| compound | space group | system | method | remark | result |
|---|---|---|---|---|---|
| ferroelectric orthorhombic HfO$_{2}$ | - | F-on-O substitution adjacent to a Mg-on-Hf substitution | HSE06 hybrid DFT | - | total magnetization for charge state q = -1 0 μ_B; total magnetization for charge state q = -3 0 μ_B |
| 2H-AlN | - | Ca-on-Al substitution adjacent to a Ca-on-Al substitution | HSE06 hybrid DFT | another spin is within 0.1 eV | total magnetization for charge state q = +2 2 μ_B; total magnetization for charge state q = +1 3 μ_B |
| hexagonal BN | - | B monovacancy | HSE06 hybrid DFT | v_B can rearrange into a lower defect | total magnetization for charge state q = 0 1 μ_B; total magnetization for charge state q = -1 2 μ_B; total magnetization for charge state q = -2 1 μ_B |
| CuAu-type In$_{0.5}$Ga$_{0.5}$As | - | C-on-As substitution adjacent to a Sn-on-In substitution, an ordered alloy | HSE06 hybrid DFT | - | total magnetization for charge state q = 0 0 μ_B |
| 4H-SiC | - | Cl-on-C substitution adjacent to an interstitial N atom | HSE06 hybrid DFT | Cl_C–N_i(+2) is lower with its parts further apart | total magnetization for charge state q = +2 0 μ_B |
| monoclinic ZrO$_{2}$ | - | Ca-on-Zr substitution | HSE06 hybrid DFT | the host may rearrange around Ca_Zr(0) | total magnetization for charge state q = 0 0 μ_B |
| CaF2 | Fm-3m | interstitial H next to interstitial H | HSE06 hybrid DFT | - | total magnetization for charge state q = +2 0 μ_B; total magnetization for charge state q = 0 0 μ_B; total magnetization for charge state q = -2 0 μ_B |
| diamond cubic Si | Fd-3m | Ge on a lattice site adjacent to interstitial Si | HSE06 hybrid DFT | - | total magnetization for charge state q = +2 0 μ_B; total magnetization for charge state q = 0 0 μ_B; total magnetization for charge state q = -1 1 μ_B |
| InGaZnO4 | P2/m | Li on Zn's site next to a vacancy of O, an ordered alloy | HSE06 hybrid DFT | - | total magnetization for charge state q = +1 0 μ_B; total magnetization for charge state q = -1 0 μ_B |
| zincite (ZnO) | - | Ga-on-Zn substitution | HSE06 hybrid DFT | - | total magnetization for charge state q = +1 0 μ_B |
| diamond (C) | - | Sn on a lattice site adjacent to interstitial C | HSE06 hybrid DFT | Sn_C–C_i(0) may not be converged; another spin is within 0.1 eV | total magnetization for charge state q = 0 0 μ_B |
| zinc blende CdTe | - | As-on-Te substitution adjacent to a Cd monovacancy | HSE06 hybrid DFT | As_Te–v_Cd(+3) can rearrange into a lower defect; As_Te–v_Cd can rearrange into a lower defect | total magnetization for charge state q = +3 0 μ_B |
| zinc blende Si$_{0.5}$Ge$_{0.5}$ | - | P-on-Si substitution adjacent to a Ge monovacancy, an ordered alloy | HSE06 hybrid DFT | P_Si–v_Ge(-1) can rearrange into a lower defect | total magnetization for charge state q = -1 0 μ_B |
| zinc blende GaAs | F-43m | Cu-on-Ga substitution adjacent to a Zn-on-Ga substitution | HSE06 hybrid DFT | - | total magnetization for charge state q = 0 1 μ_B; total magnetization for charge state q = -2 1 μ_B; total magnetization for charge state q = -3 0 μ_B |
| α-Al$_{2}$O$_{3}$ | - | Cl-on-O substitution adjacent to a Cl-on-O substitution | HSE06 hybrid DFT | - | total magnetization for charge state q = +2 0 μ_B; total magnetization for charge state q = 0 0 μ_B |
| rutile GeO$_{2}$ | P4$_{2}$/mnm | O monovacancy | HSE06 hybrid DFT | - | total magnetization for charge state q = +2 0 μ_B; total magnetization for charge state q = 0 0 μ_B |